First-principles data

Within r2SCAN+U, bismuth nickel scandium oxide (BiNi₂ScO₆) (R3) is found to have an isochoric specific heat at 298 K of 0.418 J/(g K).

NaCaLaH6 (P3) was studied in r2SCAN, where its isochoric specific heat at 298 K equals 0.571 J/(g K).

vanadyl arsenate (P2₁/c) was studied in r2SCAN+rVV10, where its isochoric specific heat at 298 K equals 0.588 J/(g K).

LiYSiO₄ (P2₁/c) was studied in r2SCAN, where its isochoric specific heat at 298 K equals 0.640 J/(g K).

La3Si2O8Cl (C2/c) was studied in r2SCAN, where its isochoric specific heat at 298 K equals 0.406 J/(g K).

Within r2SCAN, AlSnSbO6 (P-31c) is found to have an isochoric specific heat at 298 K of 0.428 J/(g K).

Ca3Si2O7 (P21/c) was studied in r2SCAN, where its isochoric specific heat at 298 K equals 0.731 J/(g K).

Within r2SCAN+U, usovite-type Ba₂CaCuCr₂F₁₄ is found to have an isochoric specific heat at 298 K of 0.564 J/(g K).

molybdenum oxytrichloride (P2₁/c) was studied in r2SCAN+U+rVV10, where its isochoric specific heat at 298 K equals 0.496 J/(g K).

KLiN₂H₄S₂O₆ (P2₁) was studied in r2SCAN, where its isochoric specific heat at 298 K equals 0.915 J/(g K).

copper magnesium tin telluride (Cu₂MgSnTe₄) (I4̄2m) was studied in r2SCAN+rVV10, where its isochoric specific heat at 298 K equals 0.245 J/(g K).

Cu₃TaTeS₃ (R3m) was studied in r2SCAN, where its isochoric specific heat at 298 K equals 0.308 J/(g K).

SrCa2CuF8 (P-1) was studied in r2SCAN, where its isochoric specific heat at 298 K equals 0.683 J/(g K).

ordered Mg₀.₈Cd₀.₂S (I4̄m2) was studied in r2SCAN, where its isochoric specific heat at 298 K equals 0.597 J/(g K).

Within r2SCAN, BiMg2InO6 (R3) is found to have an isochoric specific heat at 298 K of 0.410 J/(g K).

Within r2SCAN, RbNH₂SO₃ (Pbca) is found to have an isochoric specific heat at 298 K of 0.619 J/(g K).